compound & space group & case & theory & remark & ΔE relative to the ferromagnetic (FM) start [meV per Ni atom] \\
\hline
Pt-Ni-Ga compound Pt$_{4}$NiGa & Cmmm & spins alternating (001) planes & r²SCAN & doubtful: it includes the strain energy of another functional's geometry & 58.47 \\